At the r²SCAN with HSE06 band edges level, Cl on S's site in Zn3P2S8 [P-4n2] (site 8i at 0.03 0.24 0.37) (remark: further charges may be stable) shows a zero phonon line (electron capture at charge 0) of 1.74 eV, a relaxation energy (electron capture at charge 0) of 1.06 eV, a mean phonon energy (electron capture at charge 0) of 30 meV, a lower bound on the Huang Rhys factor (electron capture at charge 0) of 35.2, a classical barrier to nonradiative capture (electron capture at charge 0) of 0.11 eV and an emission peak if radiative (electron capture at charge 0) of 0.68 eV.
According to r²SCAN with HSE06 band edges, C on O's site in CaPdP2O7 [Imma] (site 16j at 0.22 0.14 0.44) (remark: further charges may be stable) has a zero phonon line (hole capture at charge -1) of 1.57 eV, a relaxation energy (hole capture at charge -1) of 0.73 eV, a mean phonon energy (hole capture at charge -1) of 77 meV, a lower bound on the Huang Rhys factor (hole capture at charge -1) of 9.6, a classical barrier to nonradiative capture (hole capture at charge -1) of 0.24 eV and an emission peak if radiative (hole capture at charge -1) of 0.83 eV.
At the r²SCAN with HSE06 band edges level, a Br-site vacancy (V<sub>Br</sub>) in NdMoO<sub>4</sub>Br [No. 2] (2i site at (0.24, 0.03, 0.48)) (remark: further charges may be stable) shows a zero phonon line (hole capture at charge 0) of 1.95 eV, a relaxation energy (hole capture at charge 0) of 1.11 eV, a mean phonon energy (hole capture at charge 0) of 74 meV, a lower bound on the Huang Rhys factor (hole capture at charge 0) of 15.0, a classical barrier to nonradiative capture (hole capture at charge 0) of 0.16 eV and an emission peak if radiative (hole capture at charge 0) of 0.84 eV.
According to r²SCAN with HSE06 band edges, Mg vacancy in Mg2GeS4 [Pnma] (site 4c at 0.23 0.25 0.5) (remark: further charges may be stable) has a zero phonon line (electron capture at charge -1) of 2.15 eV, a relaxation energy (electron capture at charge -1) of 0.50 eV, a mean phonon energy (electron capture at charge -1) of 34 meV, a lower bound on the Huang Rhys factor (electron capture at charge -1) of 14.5, a classical barrier to nonradiative capture (electron capture at charge -1) of 1.38 eV and an emission peak if radiative (electron capture at charge -1) of 1.65 eV.